DFT results

When orthorhombic AlGaInSb₃ (Imm2) is calculated with PBEsol, the volume of the conventional unit cell is 369.1 Å³ and the number of formula units Z is 2.
We ran SevenNet-l3i5 (machine-learned potential) on monoclinic HfO₈Si₂Zr (P2) and found that its volume of the conventional unit cell (12 atoms) is 139.4 Å³.
We ran PBEsol on Cd3SnSe4 (Cmmm) and found that its volume of the conventional unit cell is 372.1 Å³ and its number of formula units Z is 2.
When trigonal In₄NP₂Sb (P3m1) is calculated with r2SCAN, the volume of the conventional unit cell (Z = 1) is 200.8 Å³ and the volume per atom is 25.10 Å³.